Computed values

crystal & symmetry & method & result \\
\hline
Y6Ge2PTe3 & C2/m & r²SCAN+rVV10 & minimum Y–Ge interatomic distance 2.85 Å; minimum Y–P interatomic distance 2.85 Å; minimum Y–Te interatomic distance 3.12 Å \\
MgZn2-type TmRu₂ & - & DFT (r2SCAN) & Ru–Ru nearest-neighbor distance 2.52 Å; minimum Tm–Ru interatomic distance 3.05 Å \\